At the PET-OMat-S (machine-learned potential) level, tetragonal CoRhNi₄Zn₂C₂ in #139 shows a cell volume per atom of 11.0 Å3/atom. At the r2SCAN with HSE06's shift level, amorphous Hf-Al-O (cation ratio Hf:Al = 86:14) (remark: a learned potential made the glass) shows a computed E_g (Tauc) of 5.542 eV and an index of refraction (n) for 633 nm light of 2.043. According to r²SCAN, monoclinic Hf₂Ti₃BN₄ in #12 has a bulk modulus of 255 GPa. According to r²SCAN, BaAu2Al2 in I4/mmm has a product of resistivity and electron mean free path along the least favourable axis of 28.2 ×10⁻¹⁶ Ω m². According to r2SCAN+rVV10, Ni₅Ge₃(110) on triclinic HfZrO₄(101) [baddeleyite (-101)] has a shortest interatomic distance across the interface of 1.87 Å and a potential step due to the interface dipole of 0.74 eV. At the rev-vdW-DF2 level, monoclinic WSn₂S₄Se₂ in #12 shows a cell volume per atom of 22.6 Å3/atom. According to GAM, Sn_In (9-fold site) in tetragonal Ag-In compound AgIn₅ in #140 (1 out of 20) (remark: doubtful: it includes the strain energy of another functional's geometry) has an energy of substitution of -0.21 eV. At the r²SCAN level, monoclinic Mg-Zn-Al compound Mg₁₇Zn₁₁Al in #8 shows a bare plasma frequency ω_pl of 4.05 eV, a root mean square (RMS) electron velocity on the Fermi surface of 5.57 ×10⁵ m/s, an electrical resistivity times electron MFP of 18.3 ×10⁻¹⁶ Ω m², a smallest intraband plasma frequency of 3.98 eV, a largest principal plasma frequency of 4.11 eV and a product of bulk resistivity and mean free path (ρ_0λ) along the optimal axis of 17.7 ×10⁻¹⁶ Ω m². According to r²SCAN, orthorhombic Li₂SrNb₂O₇ (lithium strontium niobium oxide) in #63 has a shortest Nb–O bond length of 1.86 Å, a shortest Li–O bond length of 2.01 Å and a shortest Sr–O bond length of 2.52 Å. According to r²SCAN, orthorhombic Er-Pt compound Er₂Pt in #62 has a density of states at the Fermi level with spin-orbit coupling of 0.85 per eV per atom. According to r²SCAN, KScO2 in P63/mmc has an E_f of -3.02 eV atom⁻¹. According to HSE06 with spin–orbit coupling, holes in the valence band of tetragonal Ca₄MgF₁₀ (calcium magnesium fluoride) in #87 has a maximum power factor divided by relaxation time at room temperature of 29 ×10¹⁰ W/(m K² s), a maximum power factor divided by relaxation time at 600 K of 46 ×10¹⁰ W/(m K² s) and a maximum power factor divided by relaxation time at 900 K of 51 ×10¹⁰ W/(m K² s). At the r²SCAN level, cubic W-Ru-Be compound WRu₂Be in #225 shows an E_f of -0.24 eV atom⁻¹. According to r²SCAN, tetragonal Ti-Nb-Sn compound TiNbSn₄ in #140 has an E_f of -0.14 eV atom⁻¹. At the r2SCAN0 level, hexagonal VGaO₃ (vanadium gallium oxide) in #194 shows a computed widest DOS gap near the Fermi level E_F of 4.110 eV, a computed highest occupied to lowest unoccupied eigenvalue gap of 4.110 eV and a largest on-site spin moment of 1.892 μ_B. According to GGA-PBEsol, Pt2SeS in Fmmm (-2.25% uniaxial strain along [100]) has a frequency of the lowest Γ-point optical mode (negative values denote imaginary frequencies) of 64.49 cm-1.